HSE06 hybrid DFT run on beta-gallium(III) oxide, Be-Al pair (Be_Ga–Al_Ga) (remark: shallow levels aren't counted) finished: maximum stable defect charge q = 1 e, most negative stable charge state = -1 e